Calculated properties

According to r²SCAN, Gd3InO6 (gadolinium indium oxide) [R-3, rhombohedral] has an elastic constant (C11) of 238 GPa, an elastic constant (C12) of 99.0 GPa, an elastic constant (C13) of 118 GPa, an elastic constant (C33) of 184 GPa, an elastic constant (C44) of 53.4 GPa and an elastic constant (C14) of -2.4 GPa.

According to r2SCAN+SOC, BaCu2F8 (barium copper fluoride) [C2, monoclinic] (remark: The undoped crystal's own electrons and holes change the coefficient by 10 μV/K or more up to 10¹⁹ per cm³ at 900 K, and the second set's often at heavier doping and lower temperature too. Those values hang on the gap, and on giving electrons and holes the same relaxation time. r2SCAN usually makes a gap too narrow. HSE06 gives these bands a gap of 3.42 eV; The holes are so heavy that they may hop rather than move in bands, which the calculation assumes) has a undoped Seebeck coefficient with scattering by density of states (600 K) of 565 μV/K and a undoped Seebeck coefficient with scattering by density of states (900 K) of 464 μV/K.

At the HSE06 level, intermetallic AuGaSn [F-43m, cubic] shows a calculated band gap of 0.00 eV.

According to r²SCAN, Fe2AlGe (iron aluminum germanide) [P4/mmm, tetragonal] has a permittivity at 633 nm (ε1) of 2.3 and a permittivity at 633 nm (ε2) of 17.

According to r2SCAN+rVV10 and r2SCAN, KHg2(SO3)Cl3 [Cmc21] has a strongest Raman line of 207 cm-1, a strongest Raman line percent of area of 16, a strongest Raman line efficiency of 230 ×10⁻⁹ per cm per sr, a total Raman efficiency of 1500 ×10⁻⁹ per cm per sr and a mean electronic permittivity of 3.28.

According to r2SCAN+U, TlMnF4 (thallium manganese fluoride) [C2/c, monoclinic] (absolute temperature 300 K) has a lattice thermal conductivity (a) of 0.70 W/(m K), a lattice thermal conductivity (b) of 0.94 W/(m K) and a lattice thermal conductivity (c) of 1.0 W/(m K).

According to r²SCAN, φ-AgIn2 [I4/mcm] (-3% biaxial strain in the (110) plane) has a lowest optical phonon at the zone centre (negative if imaginary) of 44.31 cm⁻¹.

At the r2SCAN+rVV10 level, C16H4N4Cl4 [P-1, triclinic] shows a shear modulus of 7.9 GPa, a Young's modulus of 20.1 GPa, a Poisson ratio of 0.28, a density of 1.90 g/cm³, a hydrostatic bulk modulus of 12.5 GPa and a universal anisotropy index of 11.

At the HSE06+SOC level, electrons in ZnIn2Te2S2 [P1] shows a Seebeck coefficient at 900 K (doping 1e+18 per cm³) of -435 μV/K, a Seebeck coefficient at 900 K (doping 1e+19 per cm³) of -247 μV/K and a Seebeck coefficient at 900 K (doping 1e+20 per cm³) of -128 μV/K.

According to r²SCAN, intermetallic CeNiZn [P-62m, hexagonal] has a unscreened plasma energy of free electrons of 2.78 eV, a least unscreened plasma energy over polarisations of 2.34 eV, a lowest plasmon of 13.10 eV, a plasmonic quality −ε1/ε2 at 633 nm of 0.14, a sunlight absorbed by an opaque piece of 39 % and a daylight through a 10 nm film of 23 %.

According to r²SCAN, Y4CAsS2 [I4/mmm, tetragonal] has a colour CIELAB (L*) of 60, a colour CIELAB (a*) of 4, a colour CIELAB (b*) of 5 and a colour CIELAB (C*) of 6.

According to r²SCAN, CsBO2 [I4/mcm] has an energy of formation of -2.28 eV/atom. As measured, CsBO2 (R-3c) has a formation enthalpy of -972 kJ/mol (298 K).

According to BEEF-vdW, intermetallic FeCoAl2 [Fm-3m, cubic] (at p = 10 GPa) has a lowest optical phonon at the zone centre (negative if imaginary) of 265.5 cm⁻¹.

According to r2SCAN+rVV10 shifted to the HSE06 gap, GdTeAt [Pmmn, orthorhombic] has a calculated onset above band gap of 0.36 eV, an onset of direct absorption at 10 per μm of 2.65 eV, a direct absorption at 589 nm of 0.00 per μm and an efficiency of an ideal solar cell 0.5 μm thick by direct absorption of 12.4 %.

At the r²SCAN level, Na3Np2NbN6 (sodium neptunium niobium nitride) [P-1, triclinic] shows an electrons per atom (filled shells, Np 6d) of 1.8, a band centre from the valence band top (filled shells, Np 6d) of -3.82 eV, an electrons per atom (filled shells, Np 5f) of 3.8, a band centre from the valence band top (filled shells, Np 5f) of -1.47 eV, an electrons per atom (filled shells, Nb 4d) of 2.9 and a band centre from the valence band top (filled shells, Nb 4d) of -3.85 eV.

According to r²SCAN, intermetallic Mg3HfZr [P63mc, hexagonal] has a states at the Fermi level of 0.66 per eV per atom.

According to r2SCAN+rVV10, P-3m1 SrZn2As2(0001) on Fm-3m GeTe(111) has a work of separation of 0.67 J/m², a shortest distance across of 2.83 Å and an interface dipole of 0.08 eV.

According to r2SCAN with HSE06 band edges, a F atom occupying an O lattice site (F_O) in monoclinic gallium oxide (4i site at (0.16, 0, 0.61), under the growth conditions most favorable for the defect) has a formation energy with Fermi level at valence band top (charge +1) of -3.01 eV and a formation energy with Fermi level at valence band top (charge 0) of 1.14 eV.

At the r²SCAN level, intermetallic Ba2CaAg3Sn4 [P-4m2, tetragonal] shows a shear modulus of 15.1 GPa, a Young's modulus of 40.8 GPa, a Poisson ratio of 0.35, a density of 6.39 g/cm³, a hydrostatic bulk modulus of 46.0 GPa and a universal anisotropy index of 0.93.

According to r2SCAN with HSE06 band edges, the Sr vacancy (V_Sr) in SrMgNiH4 (strontium magnesium nickel hydride) [P213, cubic] has a zero phonon line (electron capture at charge -1) of 1.65 eV, a relaxation energy (electron capture at charge -1) of 0.48 eV, a mean phonon energy (electron capture at charge -1) of 46 meV and an emission peak if radiative (electron capture at charge -1) of 1.16 eV.

At the BSE on r2SCAN level, (OF2)(PF5) [P1, triclinic] shows a linear dichroism of the O K edge of 23.96 Mb and a depth of the O K edge's first peak under the conduction band by the Bethe-Salpeter equation of 9.3 eV.

According to PET-MAD-S 1.6 (machine-learned potential), intermetallic Ti2Rh [I4/mmm, tetragonal] (-2% uniaxial strain parallel to [001]) has a lowest optical phonon at the zone centre (negative if imaginary) of 189.1 cm⁻¹.

At the derived from DFT (r2SCAN) level, ordered Mg0.8Cd0.2O [C2/m, monoclinic] shows a band gap of the r2SCAN run from which G0W0 starts of 3.53 eV.

At the r²SCAN level, a (-111) slab of Ba17CdCr12S36 (barium cadmium chromium sulfide) [P1, triclinic] (remark: may be polar) shows a surface energy of 0.67 J/m2.